tetragonal AuRhY2 (P4/mmm) / r2SCAN / shear elastic modulus: 32.4 GPa / Young's modulus (Y): 88.0 GPa / Poisson's coefficient ν: 0.36 / ρ: 9.22 g/cm3 / bulk modulus −V(∂P/∂V): 104 GPa / universal elastic anisotropy index: 0.03
cubic PaNiF6 (Fm-3m) / HSE06 / max abs(m) in Ni atomic spheres: 1.77 μB / max abs(m) in Pa atomic spheres: 0.81 μB